Calculated properties

Crystal  Symmetry  Method  Result
trigonal In5BAs4Sb2  P3m1  SG4  unit-cell volume 332.9 Å³; number of atoms in the cell 12
tetragonal Mn3AgAs  P-4m2  MS1  unit-cell volume 103.1 Å³; number of formula units Z 1